Simulation summary

According to derived from perturbation theory for the dielectric response (r²SCAN), WMoO6 (P21) has a maximum refractive index n over all polarization directions of 2.51 and a maximum principal-axis Born charge Z* for Mo of 8.98 e.
At the derived from perturbation theory for the dielectric response (r²SCAN) level, HgVO₃ (P1̄, triclinic) shows a maximum refractive index n over all polarization directions of 2.65 and a maximum principal-axis Born charge Z* for V of 6.12 e.